DFT results

With DFT (r2SCAN), we obtain for Ag3GeI2F6 in C2/m a D(E_F) of 0.47 per eV per atom.